DFT results

Al2PSb [I-42d, #122], H interstitial (H_i) by the study of a defect in HSE06 (with r²SCAN's lattice and size correction) → HSE06 donor charge transition level below the conduction band minimum 0.97 eV, acceptor transition level of the defect above the valence band maximum (HSE06) 0.85 eV, min(ET − EV, EC − ET) for the deepest defect level in HSE06 0.85 eV, HSE06 ΔE_form(H_i, q = +1) at the top of the valence band with the chemical potential taken from H2 gas 1.03 eV
BCuHg2Se4 [I-4, #82], Mg interstitial (Mg_i) by a hydrogen-like model (on r²SCAN's band mass) (remark: a hydrogen-like estimate) → HSE06 donor charge transition level below the conduction band minimum 0.00 eV, min(ET − EV, EC − ET) for the deepest defect level in HSE06 0.01 eV
GeO3Sr [Pm-3m, #221], vacancy on the O sublattice (VO) by a hydrogen-like model (on r²SCAN's band mass) (remark: a hydrogen-like estimate) → HSE06 donor charge transition level below the conduction band minimum 0.01 eV, depth of the deepest anion vacancy level from the nearest band edge (HSE06) 0.02 eV
sodium indium gallium oxide (Na5In2Ga3O10) [C2/m, #12], H interstitial (H_i) by the study of a defect in HSE06 (with r²SCAN's lattice and size correction) → HSE06 donor charge transition level below the conduction band minimum 0.11 eV, acceptor transition level of the defect above the valence band maximum (HSE06) 4.13 eV, min(ET − EV, EC − ET) for the deepest defect level in HSE06 0.11 eV, HSE06 ΔE_form(H_i, q = +1) at the top of the valence band with the chemical potential taken from H2 gas -1.50 eV
InGaN2 [I-42d], Ru on Ga's site by a hydrogen-like model (on r²SCAN's band mass) (remark: a hydrogen-like estimate) → HSE06 donor charge transition level below the conduction band minimum 0.01 eV